compound & space group & theory & remark & result \\
\hline
ZrNi4Ga & #216 & SOGGA & - & unit-cell volume 299.1 Å³; number of formula units Z 4; volume per atom 12.46 Å³ \\
W (wolfram) & - & spline MEAM (force field) & - & unit cell volume 32.41 Å³; number of atoms in the cell 2 \\
AlBN2 & #31 & PET-OMat-S (machine-learned potential) & - & volume of the conventional unit cell 65.13 Å³; number of formula units Z 2 \\
LaNiAu2 & #63 & r2SCAN & - & volume of the unit cell 315.2 Å³; number of formula units Z 4 \\
NaRbSe & #129 & HSE06 & - & unit cell volume (Z = 2) 209.2 Å³ \\
LiMnO2 (lithium manganese dioxide) & #160 & MACE-MPA-0 (machine-learned potential) & not the ground state & volume of the unit cell (hexagonal axes) 120.1 Å³; number of formula units Z 3 \\
Cs2IBr3 & #8 & PBEsol & - & unit-cell volume 565.4 Å³; number of formula units Z 2; volume per atom 47.11 Å³ \\
Co2NbMoS6 & #166 & r2SCAN+rVV10 & - & cell volume V (hexagonal axes, 240 atoms) 3902 Å³ \\
Ru3B2 & #194 & r2SCAN & - & volume of the unit cell (Z = 2) 108.6 Å³ \\
MoW3N8 & #187 & PBEsol & - & unit-cell volume 112.7 Å³; number of formula units Z 1; volume per atom 9.390 Å³ \\
TaNb2Mo2Rh & #107 & r2SCAN & - & unit cell volume (Z = 4) 395.0 Å³ \\
C15 RbBi2 & - & r2SCAN & - & cell volume V (24 atoms) 896.6 Å³; volume per atom 37.36 Å³ \\